Computed values

According to r²SCAN, Cu3Al2InO6 (C2/m) has a unit cell volume of 265.5 Å³, a number of formula units Z of 2 and a volume per atom of 11.06 Å³.